Calculated properties

NbW3S3Se5 (P3m1) by rev-vdW-DF2 -> unit cell volume 238.0 Å³, number of formula units Z 1
alpha-SnSe (Pnma, orthorhombic) by DFT (LDA) -> unit cell volume (Z = 4) 205.1 Å³
Mg2BeO3 (P-62m) by DFT-r2SCAN -> unit cell volume (6 atoms) 55.02 Å³, volume per atom 9.170 Å³
CsRbH2Po2 (Amm2) by PET-MAD-S 1.6 (machine-learned potential) -> unit cell volume 428.9 Å³, number of atoms in the cell 12
Nb2Ru3Sn2 (R3m, rhombohedral) by DFT-r2SCAN -> unit cell volume (hexagonal axes, Z = 3) 367.7 Å³
ZrAg4As3 (Pm, monoclinic) by r²SCAN+rVV10 -> unit cell volume (Z = 10) 1473 Å³
Mn2C (P63/mmc) by HISS -> unit cell volume (6 atoms) 49.99 Å³, volume per atom 8.331 Å³
Pt4SbSe3 (P-42m, tetragonal) by DFT-r2SCAN -> unit cell volume (Z = 1) 182.1 Å³, volume per atom 22.76 Å³
Ca2Ga2SeS4 (P-3m1, trigonal) by HSE06+D3 -> unit cell volume (9 atoms) 201.5 Å³
AuZn3 (Pmm2) by DFT-PBEsol -> unit cell volume 58.90 Å³, number of formula units Z 1
SiSe2 (P21/c, monoclinic) by r²SCAN+D3(BJ) -> unit cell volume (Z = 8) 649.7 Å³
ZnGa2S4 (I-42m) by DFT-PBE -> unit cell volume 302.8 Å³, number of formula units Z 2
La2ScPd4Sn3 (P-4m2) by DFT-r2SCAN -> unit cell volume 227.7 Å³, number of formula units Z 1
Ti2ZnRh5 (I4/mmm) by BEEF-vdW -> unit cell volume (16 atoms) 230.7 Å³, volume per atom 14.42 Å³
Rb2TlSbO3 (P213) by DFT-r2SCAN -> unit cell volume 665.6 Å³, number of formula units Z 4
Cs2Pd3F12 (P-4m2, tetragonal) by DFT-r2SCAN -> unit cell volume (17 atoms) 301.9 Å³, volume per atom 17.76 Å³
Nb5VCoAu (Pmm2) by PET-OMat-S (machine-learned potential) -> unit cell volume 133.5 Å³, number of atoms in the cell 8, volume per atom 16.69 Å³
N2S3Cl2 (P21, monoclinic) by r²SCAN+rVV10 -> unit cell volume 293.4 Å³, number of formula units Z 2, volume per atom 20.96 Å³
YPtP (P-6m2, hexagonal) by DFT-HSE06 -> unit cell volume (3 atoms) 56.71 Å³
Ti2SiS5 (P-1, triclinic) by r²SCAN+rVV10 -> unit cell volume (48 atoms) 932.6 Å³, volume per atom 19.43 Å³
Rh2Al9 (P21/c, monoclinic) by DFT-PBEsol -> unit cell volume (22 atoms) 350.3 Å³
Ba2FeSnO6 (Pmmm, orthorhombic) by DFT-PBE -> unit cell volume 277.1 Å³, number of atoms in the cell 20
Sn2AsS (R-3m) by DFT-PBEsol -> unit cell volume (hexagonal axes) 279.6 Å³, number of formula units Z 3
Co4B3 (C2/c, monoclinic) by DFT-r2SCAN -> unit cell volume (Z = 4) 226.3 Å³
ZrTiTe4 (P2/m, monoclinic) by DFT (LDA) -> unit cell volume 161.8 Å³, number of formula units Z 1
Bi (P4/nmm, tetragonal) by DFT-PBEsol -> unit cell volume 66.54 Å³, number of atoms in the cell 2
Ag4MgGe (P-6m2, hexagonal) by PW91 -> unit cell volume (Z = 1) 109.0 Å³
HfZrTi6Mn4 (I4/mmm, tetragonal) by DFT-HSE06 -> unit cell volume (24 atoms) 369.5 Å³
BaCaHfO4 (Cmcm, orthorhombic) by DFT-HSE06 -> unit cell volume 837.8 Å³, number of formula units Z 8
Fe2Ni6Pt (C2/m) by DFT-r2SCAN -> unit cell volume (18 atoms) 205.9 Å³
K2AgBi (Cmcm, orthorhombic) by DFT-HSE06 -> unit cell volume (Z = 4) 586.2 Å³
B2 TiRu (Pm-3m) by DFT (LDA) -> unit cell volume 27.73 Å³, number of atoms in the cell 2